Calculated properties

triclinic CuV2Te2O10 (space group P-1) by r2SCAN → energy separation to the next valence band of the same spin 0.18 eV
monoclinic NaLi2CrCl6 (space group C2/c) by r²SCAN+U → energy separation to the next valence band of the same spin 0.19 eV
PtF5 (space group C2/c) by r²SCAN+rVV10 → energy separation to the next valence band of the same spin 0.05 eV
trigonal SrNiCoF6 (space group P-31c) by r²SCAN+U → energy separation to the next valence band of the same spin 0.00 eV, energy separation between the spin-up and spin-down valence-band maxima 0.73 eV